DFT results

Formula & Space group & Method & ΔE relative to the P4/mmm configuration [meV atom⁻¹] \\
\hline
orthorhombic Pb4SSeTe2 & Imm2 & HSE06 hybrid DFT & -16.59 \\